* Ba2Ag3Zn4Al (space group P-4m2): r2SCAN meta-GGA stiffness matrix element C11 80.5 GPa, stiffness matrix element C12 23.4 GPa, stiffness matrix element C13 46.1 GPa, stiffness matrix element C33 61.0 GPa, stiffness matrix element C44 16.8 GPa, stiffness matrix element C66 3.3 GPa